Calculated properties

1. SiTe2 in I-42d: DFT (PBEsol) (remark: doubtful: two programs disagree under PBEsol) coefficient of linear expansion at 300 K averaged over the three principal axes 8.030 ppm/°C, macroscopic Grüneisen parameter at 300 K 0.318